## orthorhombic Ag₅AuCa₆ [No. 65]
r2SCAN results
energy of formation: -0.4 eV/atom

## tetragonal Cu₄P₃Sr [No. 123]
r2SCAN with the coupling to phonons results
Sommerfeld coefficient γ in r2SCAN, with any correction for spin-orbit coupling: 6.67 mJ/(mol K²)

## cubic CsHgRbTe [No. 216], point defect Va(Hg)×, 32-site supercell
DD-RSH-CAM results
calculated widest gap near the Fermi level: 2.879 eV
calculated gap between filled and empty levels: 2.879 eV

## VOF2 [Imm2], spins 90° spiral
LDA results
remark: doubtful: the gap is so narrow that the bands may be crossed or inverted
calculated band gap: 0.1 eV

## cinnabar (mercury(II) sulfide) [No. 154], point defect Ag(Hg)
r2SCAN+rVV10 with HSE06 band edges results
transition level above valence band (0/-1): 0.75 eV
transition level below conduction band (0/-1): 1.46 eV

## tetragonal Br₅CsPb₂ [No. 140]
revTPSS results
energy of formation: -1.2 eV/atom

## YSc3(BO3)4 [P-1], at 600 K
r2SCAN results
lattice thermal conductivity (a): 4.2 W/(m K)
lattice thermal conductivity (b): 3.8 W/(m K)
lattice thermal conductivity (c): 3.8 W/(m K)

## amorphous Ge45Ga16Se39
r2SCAN+rVV10 results
remark: a learned potential made the glass
density: 4.960 g/cm³
Young's modulus: 49.507 GPa
mean coordination: 3.397
mean bond length: 2.474 Å
formation energy: -0.183 eV/atom

## tetragonal In₅Sc₄Sr [No. 123]
r2SCAN results
absorption of a small sphere in water (400 to 700 nm): 17 μm²/μm³
absorption of a small sphere in water (700 to 1350 nm): 4.9 μm²/μm³

## tetragonal GeHMnNd [No. 129]
r2SCAN results
remark: metallic, and in good metals electrons carry most of the heat
bulk over shear modulus: 1.36
longitudinal sound speed: 4.79 km/s
transverse sound speed: 2.92 km/s
mean sound speed: 3.22 km/s
Debye temperature: 376 K
minimum lattice thermal conductivity: 0.91 W/(m K)

## hexagonal BaCu₂Mg [No. 194]
r2SCAN results
shear modulus: 13.9 GPa
Young's modulus: 37.3 GPa
Poisson ratio: 0.34
density: 4.81 g/cm³
hydrostatic bulk modulus: 37.7 GPa
universal anisotropy index: 0.76

## monoclinic Ag₄CdGe₂S₇ [No. 9]
r2SCAN results
field gradient Vzz (Cd): 6.64 ×10²¹ V/m²
field gradient's asymmetry (Cd): 0.25